Computed values

At the r2SCAN+D3(BJ)-ATM level, a two-dimensional crystal of ordered SnMoS₂.₅Se₁.₅ (Cm, No. 8) (2 layers) shows a cleavage energy of 0.30 J/m².